First-principles data

crystal; space group; theory; remark; linear thermal expansion coefficient parallel to the c axis at 300 K [10⁻⁶/K]
tetragonal Te1 Zr1; P4/nmm; DFT-PBEsol; doubtful; 15.73